DFT results

Al₃Ca₂Zn (R-3m, #166) was studied in r²SCAN, where its E_f equals -0.34 eV atom⁻¹.
SiV (Cmcm, #63) was studied in r²SCAN, where its E_f equals -0.42 eV atom⁻¹.
Within r²SCAN, CCa₂F₂N₂ (P-3m1, #164) is found to have an E_f of -2.39 eV atom⁻¹.
CoO₂Rb (Ama2, #40) was studied in r²SCAN+U, where its E_f equals -1.37 eV atom⁻¹.